crystal; space group; functional; remark; formation energy per atom [eV per atom]
Na6Li5Cu3SnTe9; C2221; HSEsol; -; -0.81
Dy4Sb3; #220; r²SCAN+rVV10; -; -1.20
Cl3RbSr; #148; r²SCAN+rVV10; -; -2.63
Ba2LiPd; #160; AM05; doubtful: it includes the strain energy of another functional's geometry; -0.24